Calculated properties

PBEsol gives monoclinic Th2MnN3 (C2/m) a unit cell volume (12 atoms) of 166.9 Å³.